Task: estimate the r2SCAN+rVV10 result for NiS6F2 (space group C2/m).
Answer: stiffness matrix element C46 7.0 GPa

Task: estimate the r2SCAN meta-GGA result for Y3AgZn2 (space group P4/mmm).
Answer: stiffness matrix element C11 99.5 GPa, stiffness matrix element C12 52.1 GPa, stiffness matrix element C13 49.9 GPa, stiffness matrix element C33 99.4 GPa, stiffness matrix element C44 41.5 GPa and stiffness matrix element C66 44.0 GPa

Task: estimate the r2SCAN+rVV10 result for AgSeO3 (space group C2/m) (remark: elastically unstable).
Answer: stiffness matrix element C46 0.8 GPa

Task: estimate the r2SCAN+rVV10 result for C16H12N2O6Zn (space group P-1).
Answer: stiffness matrix element C24 2.3 GPa, stiffness matrix element C25 -5.3 GPa, stiffness matrix element C26 7.3 GPa, stiffness matrix element C34 4.1 GPa, stiffness matrix element C35 -1.3 GPa and stiffness matrix element C36 -0.8 GPa

Task: estimate the r2SCAN meta-GGA result for HfCoSn (space group P-62m).
Answer: stiffness matrix element C11 254 GPa, stiffness matrix element C12 85.2 GPa, stiffness matrix element C13 120 GPa, stiffness matrix element C33 187 GPa and stiffness matrix element C44 112 GPa

Task: estimate the r2SCAN meta-GGA result for Nd2Ni5B4 (space group C2/m).
Answer: stiffness matrix element C11 301 GPa, stiffness matrix element C12 116 GPa, stiffness matrix element C13 93.8 GPa, stiffness matrix element C22 245 GPa, stiffness matrix element C23 97.4 GPa and stiffness matrix element C33 262 GPa

Task: estimate the r2SCAN meta-GGA result for LaSc2Zn3 (space group P4/mmm).
Answer: stiffness matrix element C11 82.3 GPa, stiffness matrix element C12 56.1 GPa, stiffness matrix element C13 57.9 GPa, stiffness matrix element C33 98.7 GPa, stiffness matrix element C44 48.2 GPa and stiffness matrix element C66 64.9 GPa

Q: What does r2SCAN+rVV10 give for C11H18O4 (space group P21)?
A: The stiffness matrix element C44 is 10.2 GPa, the stiffness matrix element C55 is 6.6 GPa, the stiffness matrix element C66 is 6.8 GPa, the stiffness matrix element C15 is 2.4 GPa, the stiffness matrix element C25 is 3.4 GPa and the stiffness matrix element C35 is 4.2 GPa.

Q: What does r2SCAN meta-GGA give for V6Mo5Ge (space group Immm)?
A: The stiffness matrix element C11 is 328 GPa, the stiffness matrix element C12 is 158 GPa, the stiffness matrix element C13 is 190 GPa, the stiffness matrix element C22 is 371 GPa, the stiffness matrix element C23 is 155 GPa and the stiffness matrix element C33 is 330 GPa.

Task: estimate the r2SCAN meta-GGA result for Lu15ScO24 (space group C2).
Answer: stiffness matrix element C46 -0.2 GPa

Q: What does r2SCAN meta-GGA give for Sr2Ca6IrPd (space group Fm-3m)?
A: The stiffness matrix element C11 is 53.4 GPa, the stiffness matrix element C12 is 14.9 GPa and the stiffness matrix element C44 is 13.4 GPa.

Task: estimate the r2SCAN+rVV10 and r2SCAN result for niobium oxytrichloride (NbOCl3) (space group P-421m).
Answer: stiffness matrix element C11 19.5 GPa, stiffness matrix element C12 11.4 GPa, stiffness matrix element C13 8.2 GPa, stiffness matrix element C33 87.3 GPa, stiffness matrix element C44 12.6 GPa and stiffness matrix element C66 11.6 GPa

Q: What does r2SCAN meta-GGA give for lead selenate (PbSeO4) (space group P21/c)?
A: The stiffness matrix element C44 is 25.1 GPa, the stiffness matrix element C55 is 17.8 GPa, the stiffness matrix element C66 is 17.7 GPa, the stiffness matrix element C15 is -1.3 GPa, the stiffness matrix element C25 is -7.4 GPa and the stiffness matrix element C35 is -8.1 GPa.

Task: estimate the r2SCAN+rVV10 result for C2H12Cl2N8O10Sr (space group P-1).
Answer: stiffness matrix element C44 6.8 GPa, stiffness matrix element C55 6.8 GPa, stiffness matrix element C66 8.7 GPa, stiffness matrix element C14 2.0 GPa, stiffness matrix element C15 -2.2 GPa and stiffness matrix element C16 -2.2 GPa

Q: What does r2SCAN meta-GGA give for Pd8P (space group I4/mmm) (remark: elastically unstable)?
A: The stiffness matrix element C11 is 271 GPa, the stiffness matrix element C12 is 116 GPa, the stiffness matrix element C13 is 172 GPa, the stiffness matrix element C33 is 182 GPa, the stiffness matrix element C44 is 43.5 GPa and the stiffness matrix element C66 is -31.7 GPa.

Q: What does r2SCAN meta-GGA give for YMg4Zn (space group Pmma)?
A: The stiffness matrix element C11 is 59.0 GPa, the stiffness matrix element C12 is 50.7 GPa, the stiffness matrix element C13 is 24.2 GPa, the stiffness matrix element C22 is 63.3 GPa, the stiffness matrix element C23 is 30.7 GPa and the stiffness matrix element C33 is 92.6 GPa.

Task: estimate the r2SCAN meta-GGA result for zinc selenite (ZnSeO3) (space group Pnma).
Answer: stiffness matrix element C11 169 GPa, stiffness matrix element C12 63.8 GPa, stiffness matrix element C13 66.9 GPa, stiffness matrix element C22 141 GPa, stiffness matrix element C23 66.8 GPa and stiffness matrix element C33 147 GPa

Task: estimate the r2SCAN+U result for La2MnO5 (space group P21/c).
Answer: stiffness matrix element C44 85.6 GPa, stiffness matrix element C55 84.4 GPa, stiffness matrix element C66 64.7 GPa, stiffness matrix element C15 -27.4 GPa, stiffness matrix element C25 -2.6 GPa and stiffness matrix element C35 -8.8 GPa

Task: estimate the r2SCAN+rVV10 result for SbTeSe4 (space group P2/m).
Answer: stiffness matrix element C44 6.8 GPa, stiffness matrix element C55 10.9 GPa, stiffness matrix element C66 23.7 GPa, stiffness matrix element C15 3.5 GPa, stiffness matrix element C25 -2.2 GPa and stiffness matrix element C35 0.8 GPa

Task: estimate the r2SCAN meta-GGA result for V6Rh5Ir (space group C2/m).
Answer: stiffness matrix element C46 23.4 GPa

Q: What does r2SCAN+rVV10 give for Sr2Cu (space group C2/m)?
A: The stiffness matrix element C11 is 33.8 GPa, the stiffness matrix element C12 is 9.9 GPa, the stiffness matrix element C13 is 10.6 GPa, the stiffness matrix element C22 is 43.6 GPa, the stiffness matrix element C23 is 11.6 GPa and the stiffness matrix element C33 is 18.8 GPa.

Q: What does r2SCAN+rVV10 give for (H5O2)(BF4) (space group P21/c)?
A: The stiffness matrix element C44 is 8.3 GPa, the stiffness matrix element C55 is 8.6 GPa, the stiffness matrix element C66 is 7.6 GPa, the stiffness matrix element C15 is -2.0 GPa, the stiffness matrix element C25 is 0.8 GPa and the stiffness matrix element C35 is 1.0 GPa.

Q: What does r2SCAN meta-GGA give for titanium(III) sulfide (Ti2S3) (space group P21/m)?
A: The stiffness matrix element C11 is 106 GPa, the stiffness matrix element C12 is 27.6 GPa, the stiffness matrix element C13 is 53.8 GPa, the stiffness matrix element C22 is 162 GPa, the stiffness matrix element C23 is 49.6 GPa and the stiffness matrix element C33 is 147 GPa.

Q: What does r2SCAN meta-GGA give for Ca3InGa (space group Cmcm)?
A: The stiffness matrix element C11 is 64.2 GPa, the stiffness matrix element C12 is 24.4 GPa, the stiffness matrix element C13 is 5.1 GPa, the stiffness matrix element C22 is 36.3 GPa, the stiffness matrix element C23 is 24.8 GPa and the stiffness matrix element C33 is 64.9 GPa.